With r²SCAN+D3(BJ)-ATM, we obtain for Na5LiC6 (Imm2) a conventional cell volume of 393.3 Å³, a number of atoms in the cell of 24 and a volume per atom of 16.39 Å³.

Calculations on W17InAs2 (P4/mmm) with r²SCAN yield a unit cell volume of 332.2 Å³ and a number of formula units Z of 1.

Calculations on ReWMo2Se8 (Imm2) with r²SCAN+D3(BJ) yield a volume of the conventional unit cell (24 atoms) of 490.5 Å³.

With GGA-PBE, we obtain for Zn3SSeTe (P3m1) a conventional cell volume of 146.0 Å³ and a number of atoms in the cell of 6.

With SevenNet-0 (machine-learned potential), we obtain for ScHfIrCu (F-43m) a volume of the conventional unit cell (Z = 4) of 275.5 Å³.

With r²SCAN, we obtain for RbBeCl3 (Cmc2_1) a volume of the unit cell of 541.8 Å³ and a number of atoms in the cell of 20.

With PET-MAD-S 1.6 (machine-learned potential), we obtain for CdZnO2 (P3m1) a volume of the unit cell of 55.57 Å³, a number of formula units Z of 1 and a volume per atom of 13.89 Å³.

Calculations on SrMg3O4 (Cmmm) with DFT-LDA yield a unit cell volume (16 atoms) of 174.9 Å³ and a volume per atom of 10.93 Å³.

Calculations on mercury(II) phosphide (Hg3P2) (Pn-3m) with MACE-MPA-0 (machine-learned potential) yield a conventional cell volume of 256.2 Å³ and a number of formula units Z of 2.

With r²SCAN, we obtain for Sr7ZnAl16Si16O64 (P1) a conventional cell volume of 1418 Å³ and a number of formula units Z of 1.

With r²SCAN, we obtain for RhZn2Ga (P2_1/m) a unit-cell volume of 112.3 Å³ and a number of formula units Z of 2.

Calculations on In3P2As (I-4m2) with r²SCAN yield a unit cell volume (12 atoms) of 319.5 Å³.

Calculations on K2PtHg (Fm-3m) with DFT-LDA yield a unit cell volume of 412.5 Å³ and a number of formula units Z of 4.

Calculations on NbMo2S3Se3 (P3m1) with r²SCAN+D3(BJ) yield a unit-cell volume (9 atoms) of 175.6 Å³.

Calculations on FrVTe2 (C2/c) with r²SCAN yield a cell volume of 688.1 Å³ and a number of formula units Z of 4.

Calculations on NdS2 (P4/nmm) with r²SCAN yield a cell volume of 130.0 Å³ and a number of formula units Z of 2.

Calculations on Ta5MoN6 (P-6) with N12 yield a volume of the unit cell (Z = 1) of 131.9 Å³.

With GGA-PBE, we obtain for wurtzite aluminum antimonide a volume of the conventional unit cell of 121.0 Å³ and a number of formula units Z of 2.

Calculations on PbGe2C (P3m1) with DFT-LDA yield a cell volume of 74.24 Å³ and a number of formula units Z of 1.

With GGA-PBEsol, we obtain for FeB-type lanthanum monosilicide (Pnma) a unit-cell volume (8 atoms) of 198.1 Å³.

Calculations on V3SiO (Cmcm) with r²SCAN yield a unit cell volume of 225.8 Å³, a number of formula units Z of 4 and a volume per atom of 11.29 Å³.

Calculations on Ti8MoC6Sb2 (Cm) with r²SCAN yield a volume of the conventional unit cell of 459.3 Å³ and a number of formula units Z of 2.

With r²SCAN, we obtain for MnCdSb (P4/nmm) a unit cell volume of 132.6 Å³, a number of atoms in the cell of 6 and a volume per atom of 22.10 Å³.

With PET-MAD-S 1.6 (machine-learned potential), we obtain for Nb4O5 (P4_2/nmc) a cell volume V (Z = 2) of 213.6 Å³ and a volume per atom of 11.87 Å³.

With GGA-PBE, we obtain for InAl2BN4 (P3m1) a unit cell volume (Z = 1) of 86.09 Å³.

Calculations on MgCd3Te2Se2 (Cmm2) with SCAN yield a cell volume of 495.6 Å³ and a number of formula units Z of 2.

Calculations on strontium hexaborate (SrB6O10) (P2_1) with HSE yield a unit cell volume of 272.3 Å³, a number of atoms in the cell of 34 and a volume per atom of 8.010 Å³.

With GGA-PBE, we obtain for Lu5Ge3 (P63/mcm) a cell volume of 370.2 Å³ and a number of atoms in the cell of 16.

Calculations on Ca2NiCoN2 (P4_2/mnm) with r²SCAN yield a unit cell volume (Z = 2) of 176.4 Å³ and a volume per atom of 14.70 Å³.

Calculations on FePt2Ni (P4/mmm) with EAM (force field) (remark: not the ground state) yield a cell volume (4 atoms) of 50.89 Å³ and a volume per atom of 12.72 Å³.

Calculations on NbPt2 (I4/mmm) with rMS-RPBEl yield a cell volume (Z = 2) of 96.15 Å³.

With optB86b-vdW, we obtain for K3SmGa3B12S12I (P6_322) a unit-cell volume (64 atoms) of 1329 Å³.